Simulation summary

- monoclinic AgNO (C2/m): HSE06 calculated band gap E_g 2.5 eV
- triclinic CaNbSe2 (P-1): HSE06 calculated band gap E_g 0.5 eV
- zinc-blende BP (F-43m), -1% uniaxial strain along [111]: HSE06@PBE calculated band gap E_g 1.9 eV; vs observed: unstrained BP (zinc blende, F-43m): band gap = 2.0 eV
- orthorhombic Ni2Sc2Se3 (Imm2): r2SCAN calculated band gap E_g 0.6 eV